Computed values

With r2SCAN+rVV10 with HSE06 band edges, we obtain for praseodymium on the rubidium site (Pr_Rb) in P4Pr3Rb3S16 [P-1, #2] (2i site at (0.23, 0.42, 0.65)) (remark: further charges may be stable) a zero phonon line (hole capture at charge 0) of 1.90 eV, a relaxation energy (hole capture at charge 0) of 1.34 eV, a mean phonon energy (hole capture at charge 0) of 18 meV and a classical barrier to nonradiative capture (hole capture at charge 0) of 0.06 eV. With r2SCAN with HSE06 band edges, we obtain for substitutional aluminum on the zirconium site (Al_Zr) in orthorhombic perovskite O3SrZr [Pnma, #62] (remark: further charges may be stable) a zero phonon line (electron capture at charge 0) of 4.18 eV, a relaxation energy (electron capture at charge 0) of 1.21 eV, a mean phonon energy (electron capture at charge 0) of 54 meV, a lower bound on the Huang Rhys factor (electron capture at charge 0) of 22.3, a classical barrier to nonradiative capture (electron capture at charge 0) of 1.81 eV and an emission peak if radiative (electron capture at charge 0) of 2.96 eV.